Computed values

With r2SCAN, quasi-harmonic to first order, we obtain for YCoC2 [Amm2] a mean linear thermal expansion coefficient at 300 K from r2SCAN of 7.4 ×10⁻⁶ K⁻¹, a mean αL (r²SCAN, 300–1000 K) of 8.8 ×10⁻⁶ K⁻¹, an average Grüneisen parameter at 300 K (r2SCAN) of 1.42 and an αV BT (300 K, r²SCAN) of 3.64 MPa/K.